Calculated properties

At the r2SCAN+rVV10 level, orthorhombic SnGe5Te7 (Cmc2_1, #36) shows an occupation n_5s per Sn atom of 1.8, a mean energy of the filled tin 5s states measured from the Fermi level of -6.20 eV, an occupation n_5p per Sn atom of 2.1, an occupation n_4s per Ge atom of 1.8, a mean energy of the filled germanium 4s states measured from the Fermi level of -7.49 eV and an occupation n_4p per Ge atom of 2.3.

According to DFT-r2SCAN, orthorhombic LaGeF (Cmcm, #63) has an occupation n_5d per La atom of 1.6, a mean energy of the filled lanthanum 5d states measured from the Fermi level of -3.90 eV, an occupation n_4f per La atom of 0.2, a mean energy of the filled lanthanum 4f states measured from the Fermi level of -3.03 eV, an occupation n_4s per Ge atom of 1.3 and a mean energy of the filled germanium 4s states measured from the Fermi level of -8.75 eV.

According to DFT-r2SCAN, orthorhombic SnTi3O8 (Immm, #71) has an occupation n_3d per Ti atom of 1.9, a mean energy of the filled titanium 3d states measured from the valence band edge of -3.56 eV, an occupation n_5s per Sn atom of 0.6, a mean energy of the filled tin 5s states measured from the valence band edge of -6.83 eV, an occupation n_5p per Sn atom of 0.8 and a mean energy of the filled tin 5p states measured from the valence band edge of -4.44 eV.

According to DFT-r2SCAN, orthorhombic W3VNb4 (Pmmm, #47) has an occupation n_4d per Nb atom of 4.3, a mean energy of the filled niobium 4d states measured from the Fermi level of -2.10 eV, an occupation n_3d per V atom of 3.8, a mean energy of the filled vanadium 3d states measured from the Fermi level of -1.47 eV, an occupation n_5d per W atom of 5.0 and a mean energy of the filled tungsten 5d states measured from the Fermi level of -2.02 eV.

At the r2SCAN+rVV10 level, triclinic C11H13Cl2N3OPt (P-1, #2) shows an occupation n_2p per N atom of 3.3, a mean energy of the filled nitrogen 2p states measured from the valence band edge of -6.18 eV, an occupation n_1s per H atom of 0.6, a mean energy of the filled hydrogen 1s states measured from the valence band edge of -5.95 eV, an occupation n_5d per Pt atom of 8.4 and a mean energy of the filled platinum 5d states measured from the valence band edge of -1.85 eV.

At the DFT-r2SCAN level, ThOs2B2 (Fddd) shows an occupation n_2p per B atom of 2.4 and a mean energy of the filled boron 2p states measured from the Fermi level of -4.07 eV.

At the DFT-r2SCAN level, hexagonal Zn6Au6Mg (P6/mmm, #191) shows an occupation n_5d per Au atom of 9.8, a mean energy of the filled gold 5d states measured from the Fermi level of -4.81 eV, an occupation n_3d per Zn atom of 10 and a mean energy of the filled zinc 3d states measured from the Fermi level of -7.85 eV.

At the r2SCAN+U level, SrCoAsO6 (P312) shows an occupation n_3d per Co atom of 6.8, a mean energy of the filled cobalt 3d states measured from the valence band edge of -4.29 eV, an occupation n_4s per As atom of 0.6, a mean energy of the filled arsenic 4s states measured from the valence band edge of -8.80 eV, an occupation n_4p per As atom of 1.1 and a mean energy of the filled arsenic 4p states measured from the valence band edge of -5.04 eV.

At the DFT-r2SCAN level, tetragonal AlZn4Sr5 (P4/mmm, #123) shows an occupation n_3d per Zn atom of 10, a mean energy of the filled zinc 3d states measured from the Fermi level of -7.20 eV, an occupation n_3p per Al atom of 2.8 and a mean energy of the filled aluminum 3p states measured from the Fermi level of -1.07 eV.

According to r2SCAN+rVV10, rhombohedral GaRh2Ba2 (R-3m, #166) has an occupation n_4p per Ga atom of 2.4 and a mean energy of the filled gallium 4p states measured from the Fermi level of -2.71 eV.

According to r2SCAN+U, monoclinic NpCa2Rb2O6 (C2/m, #12) has an occupation n_4p per Rb atom of 6.0, a mean energy of the filled rubidium 4p states measured from the valence band edge of -9.87 eV, an occupation n_6d per Np atom of 1.7, a mean energy of the filled neptunium 6d states measured from the valence band edge of -2.71 eV, an occupation n_5f per Np atom of 3.5 and a mean energy of the filled neptunium 5f states measured from the valence band edge of -1.07 eV.

According to DFT-r2SCAN, monoclinic ZrHf5N5 (C2/m, #12) has an occupation n_5d per Hf atom of 2.6, a mean energy of the filled hafnium 5d states measured from the Fermi level of -3.67 eV, an occupation n_4d per Zr atom of 2.5, a mean energy of the filled zirconium 4d states measured from the Fermi level of -4.41 eV, an occupation n_2p per N atom of 4.1 and a mean energy of the filled nitrogen 2p states measured from the Fermi level of -5.64 eV.